[r²SCAN] MnCN2 (R-3m), (11-20) surface, ending in MnCN2 over MnCN2: tensile surface stress averaged over directions = 0.6 N/m
[r²SCAN] LiSr2Si3 (Fddd), (011) surface, ending in LiSi over 2 Sr: tensile surface stress averaged over directions = 0.4 N/m
[r²SCAN] NaTi5Se8 (C2/m), (100) surface, ending in Se over Ti: tensile surface stress averaged over directions = 1.1 N/m
[r²SCAN] CuMg2GaS4 (I-42m), (101) surface, ending in half a plane of Cu over S: tensile surface stress averaged over directions = -0.2 N/m
[r²SCAN] L21 Co2FeGa (111), terminated by a half-occupied layer of Ga over Co: tensile surface stress averaged over directions = 2.0 N/m
[r²SCAN] Y3Zn4Ga4 (Immm), (121) surface, ending in Zn over Ga: tensile surface stress averaged over directions = 1.1 N/m
[r²SCAN] Ba2CaCu2HgO6 (P4/mmm), (103) surface, ending in O over O and Ba: tensile surface stress averaged over directions = 0.4 N/m
[r²SCAN] TmCuSi (0001) (P6_3/mmc), terminated by a half-occupied layer of Tm over CuSi: tensile surface stress averaged over directions = -0.1 N/m
[r²SCAN] ErNi4B (10-11) (P6/mmm), terminated by a half-occupied layer of Er over Ni: tensile surface stress averaged over directions = 1.7 N/m
[r²SCAN] LaYPt2Ga2 (0001) (P-3m1), terminated by a half-occupied layer of La over PtGa: tensile surface stress averaged over directions = 0.5 N/m
[r²SCAN] Sr2Ca3Ag2 (C2/m), (001) surface, ending in half a plane of Ca over Sr: tensile surface stress averaged over directions = 0.5 N/m
[r2SCAN+rVV10] C8H4O4Sn (20-1) (C2), terminated by H (out of HC) over HO (out of HCO), C, C (out of HCO), C (out of HC) and C: tensile surface stress averaged over directions = 0.2 N/m
[r2SCAN+rVV10] MgHgCd2S4 (I-42m), (001) surface, ending in half a plane of Cd over 2 S: tensile surface stress averaged over directions = -0.1 N/m
[r²SCAN] CuGaTeS (Cc), (010) surface, ending in Cu over TeS: tensile surface stress averaged over directions = 0.3 N/m
[r²SCAN] Mn3Ta2S8 (Pbam), (010) surface, ending in S over Mn and S: tensile surface stress averaged over directions = 0.2 N/m
[r²SCAN] Y5PdAl4 (001) (P4/mmm), terminated by a half-occupied layer of Pd over Y: tensile surface stress averaged over directions = -0.6 N/m
[r²SCAN] ZrNiGa2 (110) (I4mm), terminated by a half-occupied layer of Ni2Ga4 over Zr: tensile surface stress averaged over directions = 2.2 N/m
[r²SCAN] La2Ni2Al (001) (C2/c), terminated by a half-occupied layer of Ni over La: tensile surface stress averaged over directions = 0.8 N/m
[r2SCAN+rVV10] ZrSe3 (110) (Cmcm), terminated by Se over Zr: tensile surface stress averaged over directions = 0.3 N/m
[r²SCAN] MnCoGa2 (001) (P4/mmm), terminated by a half-occupied layer of Mn over Ga: tensile surface stress averaged over directions = -0.9 N/m
[r²SCAN] Hf2ZrPtAu2Al3 (Amm2), (010) surface, ending in Hf over Au: tensile surface stress averaged over directions = 1.5 N/m
[r²SCAN] Sc3Mg2In (P-3m1), (10-12) surface, ending in Sc3Mg2In over Sc3Mg2In: tensile surface stress averaged over directions = 0.6 N/m
[r²SCAN] Ba2Bi2O5 (100) (P2_1/c), terminated by a half-occupied layer of O over Bi: tensile surface stress averaged over directions = -0.2 N/m
[r²SCAN] KReO4 (001) (I4_1/a), terminated by 2 O over KRe: tensile surface stress averaged over directions = 0.3 N/m
[r²SCAN] Sc2Zn3 (021) (Cmcm), terminated by Zn over Sc: tensile surface stress averaged over directions = 0.9 N/m
[r²SCAN] V3Mn2Ru (103) (P4/mmm), terminated by V3Mn2Ru over V3Mn2Ru: tensile surface stress averaged over directions = 0.4 N/m
[r²SCAN] CeAuGe (10-10) (P6_3mc), terminated by a half-occupied layer of Ce over AuGe: tensile surface stress averaged over directions = -0.5 N/m